Calculated properties

Co₈Pd (space group I4/mmm) by r2SCAN → lowest zone-center optical phonon frequency (negative if imaginary) 148.4 cm⁻¹
C₉H₉NNaO₇PS (space group P1̄) by r2SCAN+rVV10 → principal EFG component Vzz at the Na site -0.87 ×10²¹ V/m², ηQ(Na) 0.46, magnitude of CQ(Na) 2.18 MHz, highest nuclear quadrupole resonance frequency of sodium 1.13 MHz, principal EFG component Vzz at the P site -1.46 ×10²¹ V/m², ηQ(P) 0.71
GaAuO₂ (space group P6₃/mmc) by r2SCAN → average on-site force constant of Au 176 N/m, average on-site force constant of Ga 262 N/m, average on-site force constant of O 226 N/m
IrRu₃Pt₂Mg₂O₁₆ (space group Imm2) by r2SCAN → net magnetization 0.00 μB/atom
Sn5Ge4Si3 (space group P3m1) by PBEsol → formation energy 0.13 eV per atom
Mo2GaC MAX phase (space group P63/mmc), Mn substituting for Mo, 1 in 16 by r2SCAN+rVV10 (remark: doubtful: it includes the strain energy of another functional's geometry) → energy of substitution -0.22 eV
Al₃GaP₂Sb₂ (space group R3m), under +2.4% shear between [112̄0] and [11̄00] by PET-MAD-S 1.6 (machine-learned potential) → lowest zone-center optical phonon frequency (negative if imaginary) 44.79 cm⁻¹
GdTlS₂ (space group R3̄m) by r2SCAN+rVV10 and HSE06 → frequency ω of the strongest infrared-active mode 176 cm⁻¹, infrared intensity IIR of the strongest IR-active phonon 1287 km/mol, IR intensity summed over all modes 1939 km/mol, wavenumber of the highest-lying longitudinal polar phonon 286 cm⁻¹
InAs₁₋ₓSbₓ (x = 0.3125)/InAs interface on a (001) Al₀.₇₅Ga₀.₂₅Sb substrate by HSE06 with spin–orbit coupling (remark: a layer has next to no gap) → conduction band step from InAs₀.₆₈₇₅Sb₀.₃₁₂₅ to InAs -0.0898 eV, valence band step from InAs to InAs₀.₆₈₇₅Sb₀.₃₁₂₅ 0.282 eV, theoretical band gap of InAs 0.198 eV
AlOsO₄ (space group P2₁/c) by PBEsol (remark: doubtful) → V/N 9.9 Å^3/atom
PdAs₂O₆ (palladium metaarsenate) (space group P3̄1m), (101̄0) slab, terminated by 2 O over As by r2SCAN → surface energy 1.23 J/m²
EuK₂O₃ (space group C2/c) by r2SCAN → average volume of potassium atoms by Bader partitioning 19.1 Å³, average volume of europium atoms by Bader partitioning 15.0 Å³, average volume of oxygen atoms by Bader partitioning 16.7 Å³
Sc3Ru2In3 (space group P-62m) by r2SCAN → DOS at the Fermi level 0.72 per eV per atom
Ba₃RhC₃N₃ (space group P6₃/m), (101̄0) slab, terminated by N over Ba by r2SCAN → outward relaxation of surface N atoms relative to the slab center -0.10 Å
Mg₂₀Si₂₀O₆₀ glass by r2SCAN with HSE06's shift (remark: a learned potential made the glass) → theoretical optical band gap Eg from the Tauc plot 5.839 eV, refractive index (633 nm) 1.576
Ag₃MgCa₂ (space group P3̄m1) by r2SCAN → average Bader charge of Ca 1.35 e, average Bader charge of Mg 1.37 e, average Bader charge of Ag -1.36 e
AgMgSc₄ (space group P4/mmm) by r2SCAN → resistivity–mean free path product along the worst axis 26.5 ×10⁻¹⁶ Ω m², transport spin polarization -31 %
La2Zn4Al3Sn (space group P-4m2) by r2SCAN → CIELAB lightness 81, redness (a*) 2, b* (CIELAB color) 0.00, chroma C* 2
Sr3MoO6 (space group P21/c), O vacancy, site 4e at 0.18 0.05 0.28 by r2SCAN with HSE06 band edges (remark: further charges may be stable; From another starting structure this defect rearranged the whole cell, so a lower form exists, its energies are upper limits, and its levels may be wrong) → no-phonon line energy for hole trapping by the defect in charge state +1 2.55 eV, Franck–Condon shift for hole capture at charge +1 0.86 eV, mean phonon energy ħω for hole capture at q = +1 76 meV, HR factor S, lower limit (h⁺ capture, charge state +1) 11.3, classical hole capture barrier (q = +1) 0.83 eV, emission peak energy for radiative hole capture in charge state +1 1.69 eV
olivine-type ScLiSiO₄ by HSE06 → theoretical minimum direct band gap 6.65 eV
MnCs₂I₂Br₄ (space group I4/mmm) by r2SCAN+U+rVV10 → T_MFA 805 K, paramagnetic Curie–Weiss temperature 805 K, bandwidth of spin-wave excitations 267 meV
K2CePuO4 (space group P2/m) by r2SCAN+U → Ce local moment 0.94 μ_B, Pu local moment 4.43 μ_B
C₆H₅N₃O (space group P2₁/c) by r2SCAN+rVV10 shifted to the HSE06 gap → static refractive index n(0) 1.83, high-frequency dielectric constant 3.35, refractive index at a wavelength of 589 nm 1.89, Δn (long-wavelength limit) 0.150, double refraction for 589 nm light 0.157, Abbe number (νd) 18
Mo₂LuSi₂ (space group I4/mmm) by HSE06 (remark: without LO-TO splitting) → highest phonon wavenumber at q = 0 (without LO–TO splitting) 484 cm⁻¹